Co2Ge4Tm3 [C2/m]
functional: DFT (r2SCAN)
E_above_hull: 1 meV atom⁻¹
total density of states (TDOS) at EF: 0.46 per eV per atom
bare electronic specific heat coefficient γ: 9.81 mJ/(mol K²)
D_calc: 9.38 g cm⁻³
net non-4f magnetic moment: 0.00 μB per formula unit

Au2GaLa2 [P4/mbm]
functional: DFT (r2SCAN)
E_above_hull: 104 meV atom⁻¹
cohesive energy of the solid: 4.31 eV/atom
total density of states (TDOS) at EF: 0.65 per eV per atom
bare electronic specific heat coefficient γ: 7.65 mJ/(mol K²)
D_calc: 9.54 g cm⁻³
formation energy E_f calculated with spin–orbit coupling (SOC): -0.820 eV/atom

La3Ni3Sn [P63/m]
functional: DFT (r2SCAN)
E_above_hull: 34 meV atom⁻¹
cohesive energy of the solid: 4.61 eV/atom
total density of states (TDOS) at EF: 0.60 per eV per atom
bare electronic specific heat coefficient γ: 9.87 mJ/(mol K²)
D_calc: 6.88 g cm⁻³
formation energy E_f calculated with spin–orbit coupling (SOC): -0.469 eV/atom

Au4Si2Sr [Cmmm]
functional: DFT (r2SCAN)
E_above_hull: 14 meV atom⁻¹
cohesive energy of the solid: 3.97 eV/atom
total density of states (TDOS) at EF: 0.37 per eV per atom
bare electronic specific heat coefficient γ: 6.09 mJ/(mol K²)
D_calc: 11.42 g cm⁻³
formation energy E_f calculated with spin–orbit coupling (SOC): -0.428 eV/atom